hexagonal InMg2N in #194 (temperature: 300, mass of: In, mass: 300.0) was studied in Boltzmann equation in the hybrid HSE06, with In's mass set to 300, where its mean relative phonon linewidth at 300 K (BTE, HSE06, one element's mass changed) equals 3.47 %, its off-diagonal share of the phonon thermal conductivity at 300 K in an HSE06 BTE calculation with the mass of one atomic species changed equals 1.01 %, its four-phonon scattering fraction for heat-carrying phonons at 300 K (BTE, HSE06, one element's mass changed) equals 11.5 % and its Λ50% of κL accumulation (300 K, BTE, HSE06, one element's mass changed) equals 12.9 nm. cubic Ca4NaB3N6 in #229 (temperature: 300, mass of: Na, mass: 6.9) was studied in Boltzmann equation in the hybrid HSE06, with Na's mass set to 6.9, where its mean relative phonon linewidth at 300 K (BTE, HSE06, one element's mass changed) equals 8.02 %. Within Boltzmann equation in the hybrid HSE06, with V's mass set to 24.3, monoclinic VMg4O5 in #12 (temperature: 300, mass of: V, mass: 24.3) is found to have a mean relative phonon linewidth at 300 K (BTE, HSE06, one element's mass changed) of 0.68 %, an off-diagonal share of the phonon thermal conductivity at 300 K in an HSE06 BTE calculation with the mass of one atomic species changed of 2.37 %, a four-phonon scattering fraction for heat-carrying phonons at 300 K (BTE, HSE06, one element's mass changed) of 8.6 % and a Λ50% of κL accumulation (300 K, BTE, HSE06, one element's mass changed) of 37.8 nm.